First-principles data

r2SCAN meta-GGA gives InCoYLa2 (P4/mmm, No. 123) an interband contribution to ε2 at 3 eV of 12 and an interband contribution to ε2 at 5 eV of 7.5.